At the r²SCAN level, Cu$_{2}$In$_{4}$SbPS$_{4}$ in C222 shows an E$_{f}$ of -0.48 eV/atom. According to PBE0, monoclinic diboron trisulfide has an E$_{f}$ of -0.47 eV/atom. Measurements on it find a formation enthalpy of -252.3 kJ/mol, or -0.523 eV/atom (monoclinic, 298 K). At the GGA-PBEsol level, Pd$_{12}$CoSn$_{3}$ in P4/mmm shows an E$_{f}$ of -0.37 eV/atom. At the GGA-PBEsol level, Ba$_{3}$CaFeRuO$_{9}$ in P3m1 (remark: doubtful) shows an E$_{f}$ of -2.21 eV/atom. At the HSE level, Ga$_{5}$P$_{2}$As$_{2}$Sb in R3m shows an E$_{f}$ of -0.40 eV/atom. According to r²SCAN, LiSrTa2O6F in Imma has an E$_{f}$ of -3.24 eV/atom. According to r²SCAN, MgIn$_{2}$N$_{2}$ in P6$_{3}$/mmc has an E$_{f}$ of -0.35 eV/atom. At the r²SCAN level, Ag$_{2}$PbCdF$_{8}$ in I$\bar{4}$m2 shows an E$_{f}$ of -1.88 eV/atom. According to r²SCAN, MoNiPt$_{6}$ in C2/m has an E$_{f}$ of -0.21 eV/atom. According to r²SCAN-L, CuNi$_{2}$Si in P4/mmm (remark: doubtful: it includes the strain energy of another functional's geometry) has an E$_{f}$ of -0.26 eV/atom. At the r²SCAN level, Sr$_{4}$InBi in Pmmn shows an E$_{f}$ of -0.65 eV/atom. At the BLYP level, cobalt phosphorus trisulfide in C2/m (remark: it relaxed far from the starting structure) shows an E$_{f}$ of -0.19 eV/atom. At the r²SCAN level, VMnAl$_{2}$ in F$\bar{4}$3m shows an E$_{f}$ of -0.21 eV/atom. At the r²SCAN level, Rb$_{3}$PtO$_{4}$ in I4/mmm shows an E$_{f}$ of -1.16 eV/atom. According to rSCAN, Ni5ZnAl2 in Cmmm (remark: doubtful: it includes the strain energy of another functional's geometry) has an E$_{f}$ of -0.47 eV/atom. According to r²SCAN+rVV10, Cu2MgSiTe4 in I-42m has an E$_{f}$ of -0.32 eV/atom.